Simulation summary

Compound; Symmetry; Theory; Result
monoclinic Sn3SiGe4; Pm, monoclinic; PET-OMat-S (machine-learned potential); "volume of the conventional unit cell 223.0 Å³; number of formula units Z 1; volume per atom 27.88 Å³"
orthorhombic Ni4SiP; Pmn21, orthorhombic; r²SCAN; volume of the conventional unit cell (Z = 2) 132.2 Å³